Simulation summary

formula  symmetry  theory  unit cell volume (14 atoms) [Å³]
H3 Ho1 O3  P6_3/m  r2SCAN  117.7
KLiCrO4  I-4  PBEsol  242.7